SevenNet-0+D3(BJ) (machine-learned potential) run on In2GaAlAs4 (space group R3m) finished: volume of the unit cell (hexagonal axes) = 613.1 Å³, number of formula units Z = 3, volume per atom = 25.54 Å³
r²SCAN+rVV10 run on HfTa2SnSe8 (space group P2/m) finished: volume of the unit cell (12 atoms) = 296.2 Å³
r²SCAN run on Ag2In (space group P63/mmc) finished: volume of the unit cell = 114.5 Å³, number of formula units Z = 2
LDA run on EuIn2As2 (space group P63/mmc) finished: volume of the unit cell (Z = 2) = 259.2 Å³
PBE run on KNaFe2O4 (space group Pc) finished: volume of the unit cell (16 atoms) = 249.0 Å³
r²SCAN+D4 run on hypochlorous acid (space group P41) finished: volume of the unit cell = 235.9 Å³, number of atoms in the cell = 12, volume per atom = 19.66 Å³
PBEsol run on CsZnP (space group P63/mmc) finished: volume of the unit cell = 164.0 Å³, number of atoms in the cell = 6
r²SCAN run on Pd5PtAg4 (space group P4/mmm) finished: volume of the unit cell (10 atoms) = 158.1 Å³, volume per atom = 15.81 Å³
r²SCAN+rVV10 run on In4SnBi4 (space group I4/m) finished: volume of the unit cell (18 atoms) = 516.6 Å³, volume per atom = 28.70 Å³
PBE run on zirconium nitride (space group P63/mmc) finished: volume of the unit cell (Z = 2) = 48.42 Å³
GFN1-xTB (tight binding) run on diamond-cubic germanium (space group Fd-3m) finished: volume of the unit cell (8 atoms) = 195.0 Å³
PBEsol run on zirconium monosulfide (space group P4/nmm) finished: volume of the unit cell = 68.87 Å³, number of atoms in the cell = 4
HSE06 run on Mg2Cd2SSe3 (space group P3m1) finished: volume of the unit cell = 214.1 Å³, number of formula units Z = 1
r²SCAN+rVV10+SOC run on GeCl3F3Si (space group C2/m) finished: volume of the unit cell = 721.1 Å³, number of formula units Z = 4
Stillinger-Weber (force field) run on HgSe (space group R3m) finished: volume of the unit cell (hexagonal axes, Z = 18) = 1013 Å³, volume per atom = 28.15 Å³
r²SCAN+rVV10 run on alacranite (As8S9) (space group P2/c) finished: volume of the unit cell = 855.8 Å³, number of formula units Z = 2
r²SCAN+rVV10 run on Cs3ErS3 (space group C2/m) finished: volume of the unit cell (28 atoms) = 1097 Å³
PBE run on Pt3PdGeSi3 (space group Pm) finished: volume of the unit cell = 125.4 Å³, number of atoms in the cell = 8
r²SCAN run on Co5Ga2As (space group Pbam) finished: volume of the unit cell (16 atoms) = 185.8 Å³
r²SCAN run on LuGa11Si36C36N12 (space group Cm) finished: volume of the unit cell = 2037 Å³, number of atoms in the cell = 192
LDA run on dimorphite (tetraarsenic trisulfide) (space group Pnma) finished: volume of the unit cell = 653.5 Å³, number of atoms in the cell = 28
r²SCAN run on FeNi2Te3 (space group R-3c) finished: volume of the unit cell (hexagonal axes, 36 atoms) = 687.9 Å³
r²SCAN+rVV10 run on GeSbBr8 (space group P-1) finished: volume of the unit cell = 682.4 Å³, number of atoms in the cell = 20, volume per atom = 34.12 Å³
revPBE run on half-Heusler MnPtSn finished: volume of the unit cell = 245.6 Å³, number of formula units Z = 4
PBE run on Zn2STe (space group P-4m2) finished: volume of the unit cell = 98.48 Å³, number of formula units Z = 1
PBE run on Y4Sb2Te3 (space group P-43m) finished: volume of the unit cell = 369.6 Å³, number of atoms in the cell = 9
AM05 run on Ag2Ga2Te3Se (space group Fmm2) finished: volume of the unit cell = 945.4 Å³, number of formula units Z = 4
r²SCAN run on HgOsO4 (space group Cmmm) finished: volume of the unit cell (12 atoms) = 161.6 Å³, volume per atom = 13.47 Å³
MACE-MPA-0 (machine-learned potential) run on NiBi2SiO6 (space group R3) finished: volume of the unit cell (hexagonal axes, 30 atoms) = 348.1 Å³, volume per atom = 11.60 Å³
SevenNet-l3i5 (machine-learned potential) run on Zr2CO (space group P4mm) finished: volume of the unit cell (Z = 3) = 155.9 Å³
r²SCAN+rVV10 run on AcScSb (space group I4/mmm) finished: volume of the unit cell (12 atoms) = 368.8 Å³
r²SCAN run on Li4Ag11Al (space group I4/mmm) finished: volume of the unit cell = 523.2 Å³, number of atoms in the cell = 32, volume per atom = 16.35 Å³